Simulation summary

crystal  symmetry  system  functional  remark  result
MoNb4Ta  No. 65  +1% axial strain in the [100] direction  r2SCAN+SOC  -  calculated bandgap 0.00 eV
YNiIn  C2/m  -  MS0  doubtful: it includes the strain energy of another functional's geometry  energy difference ΔE with respect to the P-62m phase 25.74 meV/atom
AgYSe2  No. 19  self-localized hole  r²SCAN  no self-trapped carrier was found  polaron stabilization energy 0.00 eV
HfSrP2  No. 166  -  LDA  -  V/N 21.4 Å3/atom
La3SbSe2  No. 71  -  r2SCAN+rVV10  -  PDOS(E_F) of lanthanum 5d orbitals per eV per atom of La 0.70; PDOS(E_F) of lanthanum 4f orbitals per eV per atom of La 0.16; PDOS(E_F) of antimony 5s orbitals per eV per atom of Sb 0.003; PDOS(E_F) of antimony 5p orbitals per eV per atom of Sb 0.10; PDOS(E_F) of selenium 4p orbitals per eV per atom of Se 0.054
AlCuNaF6  No. 163  -  r²SCAN  -  Cu atomic magnetic moment μ(Cu) 0.79 Bohr magnetons
BiZr5  No. 65  -  r²SCAN  -  ρ_calc 7.89 g/cm3; E_hull (compound itself excluded from the hull) 54 meV/atom; crystal binding energy relative to isolated atoms 5.28 eV atom⁻¹; DOS at E_F 0.99 per eV per atom
K2AcNpTe4  P2/m  -  r2SCAN+rVV10  -  m_e* 0.76 m₀
C12H8ClN3OS  P-1  -  r2SCAN+rVV10  -  hole mass m_h at 14° off the b-axis 15 m₀; hole effective mass at 11° from the normal to the bc plane 26 m₀
I4/mmm Pt2Si(112) on P63/mmc WS2(0001)  -  -  r2SCAN+rVV10  -  d_min (film–substrate) 2.52 Å; interfacial dipole 0.655 eV
BaPd12Si6  R-3m  -  r²SCAN  -  R(450 nm) 43 %; R(550 nm) 52 %; R(633 nm) 48 %; R(650 nm) 48 %
HgTl2SiSe4  No. 121  -  AM05  -  V/N 27.0 Å3/atom